Simulation summary

r2SCAN+U predicts that LaCu3Co4O12 (No. 204) has a clamped-ion dielectric permittivity ε(∞) of 9.54, an ε_ionic of 4.16, a RI of 3.09, an optical birefringence of 0.000, a normal-incidence reflectance below the band gap of 0.261 and an optical polarizability of 32.3 Å³ per formula unit.

HSE06 predicts that 3R-MoSeS (No. 160) has a clamped-ion dielectric permittivity ε(∞) of 12.1, a RI of 3.48, an optical birefringence of 1.426, a normal-incidence reflectance below the band gap of 0.307 and an optical polarizability of 10.9 Å³ per formula unit.

HSE06 predicts that Ca2Hf3O8 (C2/m) has a clamped-ion dielectric permittivity ε(∞) of 3.41, a RI of 1.85, an optical birefringence of 0.168, a normal-incidence reflectance below the band gap of 0.088 and an optical polarizability of 19.5 Å³ per formula unit.

r2SCAN predicts that SrAgP (P63/mmc) has a clamped-ion dielectric permittivity ε(∞) of 10.90.

HSE06+D3 gives HfSnS3 (No. 62) a clamped-ion dielectric permittivity ε(∞) of 8.25, a frequency of the lowest Γ-point optical mode of 33 cm-1 and a highest Γ-point phonon frequency including LO–TO splitting of 350 cm-1.

Experiment gives BaSi2O5 (Pnma) a refractive index of 1.617 (sanbornite (β, orthorhombic), at 589 nm, single value for biaxial crystal). r2SCAN gives BaSi2O5 (Pnma) a clamped-ion dielectric permittivity ε(∞) of 2.63, an ε_ionic of 5.06, a RI of 1.62, an optical birefringence of 0.028, a normal-incidence reflectance below the band gap of 0.056 and an optical polarizability of 10.2 Å³ per formula unit.

r2SCAN gives Y2O2(SeO4) (No. 142) a clamped-ion dielectric permittivity ε(∞) of 3.74, an ε_ionic of 8.67, a RI of 1.93, an optical birefringence of 0.008, a normal-incidence reflectance below the band gap of 0.101 and an optical polarizability of 12.9 Å³ per formula unit.

In the lab, Y2Si2O7 (phase not stated) shows a refractive index of 1.731 (at 589 nm, least principal value). HSE06 gives Y2Si2O7 (No. 11) a clamped-ion dielectric permittivity ε(∞) of 2.98, a RI of 1.73, an optical birefringence of 0.013, a normal-incidence reflectance below the band gap of 0.071 and an optical polarizability of 13.4 Å³ per formula unit.

HSE06 gives CuSnF6 (No. 2) a clamped-ion dielectric permittivity ε(∞) of 2.24, a RI of 1.50, an optical birefringence of 0.032, a normal-incidence reflectance below the band gap of 0.039 and an optical polarizability of 7.32 Å³ per formula unit.

r2SCAN+U and HSE06 gives CsMoP2O7 (P21/c) a clamped-ion dielectric permittivity ε(∞) of 2.81, an ε_ionic of 3.16, a RI of 1.68, an optical birefringence of 0.020, a normal-incidence reflectance below the band gap of 0.064 and an optical polarizability of 15.0 Å³ per formula unit.

HSE06 predicts that Eu2Mg3H10 (No. 12) has a clamped-ion dielectric permittivity ε(∞) of 4.62, a RI of 2.15, an optical birefringence of 0.034, a normal-incidence reflectance below the band gap of 0.133 and an optical polarizability of 21.6 Å³ per formula unit.

HSE06 predicts that BaZnO2 (No. 152) has a clamped-ion dielectric permittivity ε(∞) of 3.60, a RI of 1.90, an optical birefringence of 0.009, a normal-incidence reflectance below the band gap of 0.096 and an optical polarizability of 7.45 Å³ per formula unit.